Task: estimate the PET-OMat-S+D3(BJ) (machine-learned potential) result for As1 B4 P3 (space group R3m, No. 160).
Answer: wavenumber of the lowest-lying optical phonon at the Brillouin zone centre (negative if imaginary) 134.1 cm^-1

Task: estimate the r2SCAN result for MgZr5Sb3 (space group P63/mcm).
Answer: Zr 4d orbital occupancy per atom 3.4, occupied Zr 4d band center relative to the Fermi level -1.95 eV, Sb 5s orbital occupancy per atom 1.5, occupied Sb 5s band center relative to the Fermi level -10.36 eV, Sb 5p orbital occupancy per atom 3.6 and occupied Sb 5p band center relative to the Fermi level -3.81 eV

Q: What does r2SCAN give for Cs1 F6 Ir1 Tl1 (space group P312, No. 149)?
A: The ab-plane effective electron mass is 18 mₑ.

Q: What does r2SCAN with HSE06 band edges give for TiSi on GaN(10-10) (remark: this method failed its lab check)?
A: The n-SBH is 0.41 eV and the p-SBH is 2.74 eV.

Task: estimate the r2SCAN+rVV10 result for amorphous Zn50Ge26Si24 oxide (remark: a learned potential made the glass).
Answer: mean Born effective charge of germanium 3.37 e, mean Born effective charge of oxygen -1.81 e, mean Born effective charge of silicon 3.24 e and mean Born effective charge of zinc 2.14 e

Q: What does HSE06+D3(BJ) give for As1 Bi1 Te1 (space group C2/m, No. 12) (at 1 GPa)?
A: The wavenumber of the lowest-lying optical phonon at the Brillouin zone centre (negative if imaginary) is -81.44 cm^-1.

Task: estimate the r2SCAN+D4 result for rocksalt KCl.
Answer: unit-cell parameter a 6.269 Å
As measured, KCl (Fm-3m) has a = 6.28 Å (298 K, x-ray diffraction).

Task: estimate the r2SCAN result for Au1 Ga5 Ti6 (space group Immm, No. 71).
Answer: ρλ along the worst axis 32.6 ×10⁻¹⁶ Ω m²

Task: estimate the r2SCAN with HSE06 band edges result for a film of Ti on SiGe(100).
Answer: n-SBH 0.39 eV and p-SBH 0.64 eV

Task: estimate the HSE06 result for amorphous Te0.72Ge0.21As0.07 (remark: a learned potential made the glass).
Answer: calculated gap without tail states 1.317 eV

Q: What does HSE06 give for Ba1 F12 Rb2 Zn3 (space group R-3m, No. 166)?
A: The calculated band gap in one spin channel is 8.18 eV.

Task: estimate the r2SCAN+rVV10 result for iodargyrite (AgI).
Answer: electron band mass 0.21 mₑ
Measurements on AgI (phase not stated) find an electron mass of 0.53 m_e (weighted average over directions).

Q: What does r2SCAN give for Ag2 Pd5 U1 (space group I4/mmm, No. 139)?
A: The magnetization M is 0.00 μ_B/atom.

Task: estimate the r2SCAN+rVV10 result for Nb1 Sn2 Ta1 Te4 (space group P-6m2, No. 187).
Answer: color coordinate L* 71, CIELAB a* (+ red, − green) 3, b* value 0.00 and CIE 1976 a,b chroma 3

Task: estimate the r2SCAN result for Mg2 Pb1 S4 Sn1 (space group P2/m, No. 10).
Answer: wavenumber of the lowest-lying optical phonon at the Brillouin zone centre (negative if imaginary) 29.51 cm^-1

Q: What does HSE06 give for Pb4MgSeTe4 (space group I4/mmm)?
A: The calculated E_g^dir is 1.381 eV and the median photon energy of the optical transitions is 2.648 eV.